hexagonal zinc telluride (space group P6₃mc) by PBE → volume of the conventional unit cell (4 atoms) 117.1 Å³, volume per atom 29.28 Å³
trigonal Nb₃TeAt₇ (space group P3m1) by r2SCAN+rVV10 → volume of the conventional unit cell 378.4 Å³, number of atoms in the cell 11
trigonal Na₃HF₂ (space group P-3m1) by HSEsol → volume of the conventional unit cell (Z = 1) 74.78 Å³
monoclinic Ga₃NPAs (space group Cm) by MACE-MPA-0 (machine-learned potential) → volume of the conventional unit cell 443.8 Å³, number of formula units Z 4
orthorhombic ScBC (space group Cmcm) by r2SCAN+rVV10 → volume of the conventional unit cell (Z = 4) 128.6 Å³
rhombohedral CdHg₂Zn₂Se₅ (space group R3m) by HISS+SOC → volume of the conventional unit cell (hexagonal axes) 783.2 Å³, number of formula units Z 3
cubic Rh₃Ga (space group Pm-3m) by r2SCAN → volume of the conventional unit cell (4 atoms) 55.14 Å³, volume per atom 13.78 Å³
orthorhombic ordered Sn₀.₄Si₀.₆ (space group Imm2) by GFN1-xTB (tight binding) → volume of the conventional unit cell (20 atoms) 520.0 Å³
PdNiZn2 (space group Pmmm) by PBE → volume of the conventional unit cell 53.13 Å³, number of atoms in the cell 4, volume per atom 13.28 Å³
monoclinic Ga₄NP₂As (space group Pm) by r2SCAN+rVV10 → volume of the conventional unit cell (8 atoms) 145.1 Å³, volume per atom 18.13 Å³
hexagonal Ti₆GaSn₂ (space group P-62m) by PET-MAD-S 1.6 (machine-learned potential) → volume of the conventional unit cell 163.8 Å³, number of formula units Z 1, volume per atom 18.20 Å³
orthorhombic Pb₂ScBiSn₂O₉ (space group Cmmm) by PBEsol → volume of the conventional unit cell 403.8 Å³, number of formula units Z 2
D022 TaPd3 (space group I4/mmm) by r2SCAN0 → volume of the conventional unit cell (Z = 2) 119.4 Å³
cubic ruthenium diselenide by LDA → volume of the conventional unit cell 204.3 Å³, number of atoms in the cell 12, volume per atom 17.03 Å³
monoclinic Sr₂GeO₄ (strontium orthogermanate) (space group P2₁/c) by r2SCAN → volume of the conventional unit cell (Z = 4) 417.2 Å³
alpha-SnCN₂H₅I₃ (space group Amm2) by PET-OMat-S (machine-learned potential) → volume of the conventional unit cell (Z = 2) 532.7 Å³, volume per atom 22.20 Å³
rhombohedral InAu₂Sb (space group R-3m) by PET-OMAD-S (machine-learned potential) → volume of the conventional unit cell (hexagonal axes) 265.0 Å³, number of formula units Z 3, volume per atom 22.08 Å³
monoclinic ordered Ba₀.₅Sr₀.₅TiO₃ (space group Cm) by PBEsol → volume of the conventional unit cell (20 atoms) 246.5 Å³
orthorhombic Zn₄N₂ICl (space group Pmn2₁) by r2SCAN+rVV10 → volume of the conventional unit cell 292.0 Å³, number of formula units Z 2, volume per atom 18.25 Å³
γ-caesium lead iodide (space group Pnma) by r2SCAN → volume of the conventional unit cell (Z = 4) 932.0 Å³
monoclinic Ir₆Pt (space group C2/m) by MACE-MPA-0 (machine-learned potential) → volume of the conventional unit cell (14 atoms) 202.5 Å³
hexagonal ZrCr₂AlC₂ (space group P6₃/mmc) by r2SCAN → volume of the conventional unit cell 150.1 Å³, number of atoms in the cell 12
tetragonal EuPd₂Cd₂ (space group I4/mmm) by r2SCAN → volume of the conventional unit cell (Z = 2) 220.4 Å³, volume per atom 22.04 Å³
triclinic C₁₂H₁₂F₄I₂N₂ (space group P-1) by r2SCAN+rVV10 → volume of the conventional unit cell 732.2 Å³, number of formula units Z 2, volume per atom 11.44 Å³